LuInGa2O6 (P-1) by DD-r2SCANH with spin-orbit coupling -> calculated band gap 5.3 eV
BaPtBr4 (I4/mcm) by HSE06 hybrid DFT -> calculated band gap 2.4 eV
(112̄0)-oriented rhombohedral NaLiCl₂ surface (R3̄m), t_film = 7.5 Å by PBE+D3(BJ) -> calculated band gap 4.8 eV
monoclinic FeSbTe (P2₁/c) by HSE06 hybrid DFT -> calculated band gap 0.8 eV